First-principles data

Calculations on rhombohedral Sn₂Se₃ in R3̄, rhombohedral with DFT-PBEsol yield a conventional cell volume (hexagonal axes, 30 atoms) of 830.0 Å³ and a volume per atom of 27.67 Å³.
With DFT-r2SCAN, we obtain for monoclinic CuAlSi₂N₄ in Pc, monoclinic a cell volume V of 157.9 Å³ and a number of formula units Z of 2.